Calculated properties

W-Ni compound WNi (P4/mmm) | DFT-PBEsol | volume of the conventional unit cell (Z = 1): 25.91 Å³
thallium tin selenide (Tl2SnSe3) (P-1) | DFT-PBEsol | cell volume V: 351.8 Å³ | number of formula units Z: 2
Mn2CrSe3S (Cm) | DFT-r2SCAN | unit cell volume: 277.3 Å³ | number of atoms in the cell: 14
Sr-Co-Al compound SrCo2Al9 (P6/mmm) | DFT-r2SCAN | cell volume V: 208.1 Å³ | number of formula units Z: 1 | volume per atom: 17.34 Å³
SnGeO3 (R-3) | vdW-DF3-opt2 | volume of the unit cell (hexagonal axes): 453.6 Å³ | number of formula units Z: 6
COSe (R3m) | HSE06+D3 | cell volume V (hexagonal axes, 9 atoms): 231.1 Å³
Ba-Sr-Sn compound BaSr7Sn16 (Pm) | DFT-PBEsol | cell volume: 745.0 Å³ | number of atoms in the cell: 24
GeIBr2 (C2/m) | HSE06+D3 | conventional cell volume (16 atoms): 673.5 Å³
Rb2CaMgAs2 (P-4m2) | DFT-PBEsol | volume of the conventional unit cell: 185.4 Å³ | number of formula units Z: 1 | volume per atom: 30.91 Å³
Ba2AgO2F (R-3m) | PET-OMAD-S (machine-learned potential) | volume of the conventional unit cell (hexagonal axes, Z = 3): 400.1 Å³
Pb3GeS2SeTe (I4mm) | PET-MAD-S 1.6 (machine-learned potential) | cell volume (32 atoms): 918.6 Å³
C10H6F2AuI4N2 (P-1) | rVV10 | unit-cell volume (25 atoms): 422.2 Å³
CdBr2 (cadmium bromide) (Fm-3m) | LAK | unit cell volume: 349.6 Å³ | number of atoms in the cell: 12
chalcopyrite copper aluminum disulfide | PBE+D3(BJ) | unit cell volume: 291.5 Å³ | number of atoms in the cell: 16
AlBAs2 (P-4m2) | DFT-PBEsol (remark: doubtful) | unit cell volume (4 atoms): 72.15 Å³
GeTe (Pm-3m) | OFR2 | volume of the conventional unit cell: 47.40 Å³ | number of atoms in the cell: 2